Simulation summary

crystal	symmetry	functional	result
tetragonal K4Sn4As2BiSb	I4mm	PBEsol	volume of the unit cell 837.8 Å³; number of atoms in the cell 24; volume per atom 34.91 Å³
Li2CuAsO4	Pmn21	r2SCAN	volume of the unit cell (Z = 2) 173.9 Å³